1. CuSbBO$_{5}$ in C2/c: DFT-HSE06 optical permittivity ε$_{opt}$ 3.76, real part of the refractive index 1.94, linear birefringence 0.167, below-gap reflectance 0.102, electronic part of the polarisability (α$_{el}$) 9.54 Å³ per formula unit
2. ScNaS$_{2}$ in P6$_{3}$/mmc: HSE06+BSE exciton binding energy (lowest direct state) 0.380 eV, n$_{BSE}$(589 nm) 2.743